Calculated properties

[r2SCAN] iron nickel zinc nitride (Fe2NiZnN) (Cmmm): ΔE_f = -0.12 eV per atom
[r2SCAN] BaZn2GaGe (I4mm): main component V_zz of the EFG tensor at Ge = 3.80 ×10²¹ V/m², quadrupole asymmetry parameter for germanium = 0.00, Ge quadrupolar coupling constant C_Q (absolute value) = 18.0 MHz, Ge NQR frequency ν_NQR (highest line) = 3.01 MHz
[r2SCAN+U and HSE06] Ba2MnTeO6 (Fm-3m): high-frequency dielectric constant ε_∞ = 4.06, ionic permittivity = 12.7, optical refractive index = 2.01, optical anisotropy Δn = 0.000, electronic zero-frequency reflectivity R(0) = 0.113, electronic dipole polarizability = 16.8 Å³ per formula unit
[r2SCAN] NbIr3Ga2 (P4/mmm): mean imaginary part of the interband dielectric function from 800 to 2500 nm = 12
[PBEsol] scheelite LuNbO4 (I41/a), +1.6% biaxial strain in the (001) plane: V/N = 11.9 Å^3/atom
[r2SCAN] CeSi (Pnma): mean imaginary part of the interband dielectric function from 800 to 2500 nm = 27
[r2SCAN] LaPdIn2 (Cmcm): La phonon band center = 94 cm-1, Pd phonon band center = 103 cm-1, In phonon band center = 105 cm-1
[r2SCAN+U] bismuth iron oxide (Bi25FeO39) (P1): ⟨V_Bader⟩(Bi) = 20.2 Å³, ⟨V_Bader⟩(Fe) = 9.3 Å³, ⟨V_Bader⟩(O) = 14.4 Å³
[r2SCAN+U] lanthanum manganese zirconium oxide (La2MnZrO6) (P21/c): V/N = 13.8 Å^3/atom
[r2SCAN] PtAuAl2 (P4mm): wavelength at the reflectance minimum = 460 nm, reflectivity at the dip wavelength = 45 %
[r2SCAN+rVV10] barium silver phosphide (Ba2AgP) (R3m): m_n* parallel to the (001) plane = 0.40 m₀, electron effective mass along the c axis = 0.65 m₀
[r2SCANh] Ba8ZrTi7O24 (I4mm): computed E_gap = 3.11 eV